Simulation summary

Sn₃CuPt₄Ca₂ in P-4m2, #115 / r2SCAN / formation energy relative to the convex hull 69 meV/atom / cohesive energy per atom 4.77 eV per atom / density of states at the Fermi energy 0.50 per eV per atom / band-structure Sommerfeld coefficient γ_band 11.7 mJ/(mol K²) / theoretical density 10.25 g/cm3 / formation enthalpy with spin-orbit coupling -0.690 eV per atom
PbAu₂Li₄Ge in P-4m2, #115 / r2SCAN / formation energy relative to the convex hull 0.0 meV/atom / cohesive energy per atom 2.95 eV per atom / density of states at the Fermi energy 0.24 per eV per atom / band-structure Sommerfeld coefficient γ_band 4.48 mJ/(mol K²) / theoretical density 8.84 g/cm3 / formation enthalpy with spin-orbit coupling -0.484 eV per atom